Calculated properties

formula  symmetry  theory  remark  result
Ca3HfZr2N6  C2/m, No. 12  SOGGA  -  unit-cell volume 308.5 Å³; number of formula units Z 2; volume per atom 12.85 Å³
K11Mn4O16  I-42m  r2SCAN+U  -  unit cell volume (Z = 2) 1076 Å³
TaNbPd4  Pmmm, No. 47  PBEsol  -  unit cell volume 91.58 Å³; number of formula units Z 1
SiH4  I-43m, No. 217  vdW-DF-cx  -  volume of the conventional unit cell (Z = 2) 147.2 Å³
CsMn2P2  I4/mmm, No. 139  r2SCAN  -  unit cell volume 243.5 Å³; number of formula units Z 2; volume per atom 24.35 Å³
Zr3TaSe8  R-3m, No. 166  r2SCAN+rVV10  -  unit-cell volume (hexagonal axes, Z = 3) 904.7 Å³
Ba3CaGeN4  P213, No. 198  r2SCAN  -  unit cell volume 808.2 Å³; number of atoms in the cell 36; volume per atom 22.45 Å³
Ti2V2C3  Cmmm  r2SCAN  -  volume of the unit cell 149.8 Å³; number of atoms in the cell 14; volume per atom 10.70 Å³
Hf3GeC  Cmcm, No. 63  r2SCAN+rVV10  -  volume of the conventional unit cell (20 atoms) 331.0 Å³
Ge3SiO4Se4  P-4, No. 81  r2SCAN  -  cell volume 247.7 Å³; number of formula units Z 1; volume per atom 20.64 Å³
Li2HgSiS3Se  Cm, No. 8  MACE-MPA-0 (machine-learned potential)  -  volume of the unit cell 351.8 Å³; number of formula units Z 2
rock-salt MgS  Fm-3m  PET-OMat-S (machine-learned potential)  -  volume of the conventional unit cell (8 atoms) 142.7 Å³
Rb3Ag3MgCl8  R-3m, No. 166  r2SCAN+rVV10  -  cell volume (hexagonal axes) 1237 Å³; number of atoms in the cell 45; volume per atom 27.48 Å³
Co2VTe3  P21/m, No. 11  r2SCAN+rVV10  -  volume of the conventional unit cell (12 atoms) 270.6 Å³
Ti3PtP2  Pmm2, No. 25  r2SCAN+rVV10  -  volume of the unit cell (Z = 3) 258.3 Å³
LaLuO3  P63/mmc, No. 194  r2SCAN  -  unit cell volume 161.9 Å³; number of atoms in the cell 10
La4Pt2AuPb  Pmm2, No. 25  PET-OMAD-S (machine-learned potential)  -  unit cell volume (8 atoms) 216.2 Å³
Ag2Si  R-3m, No. 166  MACE-MPA-0 (machine-learned potential)  -  cell volume (hexagonal axes, 18 atoms) 319.4 Å³
LaBi2O3  P-3m1, No. 164  r2SCAN+rVV10  -  cell volume V 258.2 Å³; number of atoms in the cell 12
ZrWN2  R-3m, No. 166  PET-OMat-S (machine-learned potential)  -  unit-cell volume (hexagonal axes, 12 atoms) 133.0 Å³
AuSbTe  C2/c, No. 15  r2SCAN+rVV10  -  unit cell volume (Z = 8) 652.3 Å³
TaNb2C2  R-3m  PET-OMat-S (machine-learned potential)  -  unit cell volume (hexagonal axes) 196.0 Å³; number of atoms in the cell 15
NaAgN2O4  Cm  SevenNet-l3i5+D3(BJ) (machine-learned potential)  doubtful: it relaxed to a cell whose proportions differ from the given one's by over 8%  conventional cell volume (16 atoms) 212.7 Å³
Mg2Rh3Bi  Immm, No. 71  r2SCAN  -  unit cell volume 383.8 Å³; number of formula units Z 4